{"formula": "ScInTe3", "sg": "Cmc21", "case": "at 300 K", "xc": "r2SCAN+rVV10", "median speed (heat carriers along the worst direction) [km/s]": 1.1, "median lifetime (heat carriers along the worst direction) [ps]": 62}
{"formula": "Ca6Ni5O15", "sg": "P2_1, No. 4", "case": "at a temperature of 300 K", "xc": "r2SCAN+U", "median speed (heat carriers along the worst direction) [km/s]": 2.3, "median lifetime (heat carriers along the worst direction) [ps]": 6.8}
{"formula": "AgMg2InS4", "sg": "Cm, No. 8", "case": "at a temperature of 300 K", "xc": "r2SCAN", "median speed (heat carriers along the worst direction) [km/s]": 1.2, "median lifetime (heat carriers along the worst direction) [ps]": 7.9}
{"formula": "Sn5O6", "sg": "P2_1/c, No. 14", "case": "at a temperature of 300 K", "xc": "r2SCAN+rVV10", "median speed (heat carriers along the worst direction) [km/s]": 1.4, "median lifetime (heat carriers along the worst direction) [ps]": 61}
{"formula": "RbGaCr2O8", "sg": "C2/m, No. 12", "case": "at a temperature of 300 K", "xc": "r2SCAN", "median speed (heat carriers along the best direction) [km/s]": 1.7}
{"formula": "CaCu2O3", "sg": "Pmmn, No. 59", "case": "at a temperature of 600 K", "xc": "r2SCAN", "median speed (heat carriers along the best direction) [km/s]": 2.2, "median lifetime (heat carriers along the best direction) [ps]": 1.6}
{"formula": "AgZnPO4", "sg": "P21/c", "case": "at 300 K", "xc": "r2SCAN", "median speed (heat carriers) [km/s]": 1.7}
{"formula": "CuNbO3F", "sg": "P-1, No. 2", "case": "at a temperature of 600 K", "xc": "r2SCAN", "median speed (heat carriers along the worst direction) [km/s]": 1.5, "median lifetime (heat carriers along the worst direction) [ps]": 3.0}
{"formula": "MnCr2Se4", "sg": "C2/m, No. 12", "case": "at a temperature of 600 K", "xc": "r2SCAN", "median speed (heat carriers along the best direction) [km/s]": 1.7, "median lifetime (heat carriers along the best direction) [ps]": 3.7}
{"formula": "KSmS2", "sg": "R-3m, No. 166", "case": "at a temperature of 300 K", "xc": "r2SCAN+rVV10", "median speed (heat carriers along the worst direction) [km/s]": 1.7, "median lifetime (heat carriers along the worst direction) [ps]": 28}
{"formula": "RbAgTe", "sg": "P6_3/mmc, No. 194", "case": "at a temperature of 300 K", "xc": "r2SCAN+rVV10", "median speed (heat carriers along the worst direction) [km/s]": 1.1, "median lifetime (heat carriers along the worst direction) [ps]": 12}
{"formula": "SrRuO3", "sg": "C2/m, No. 12", "case": "at a temperature of 300 K", "xc": "r2SCAN", "median speed (heat carriers along the worst direction) [km/s]": 2.4, "median lifetime (heat carriers along the worst direction) [ps]": 21}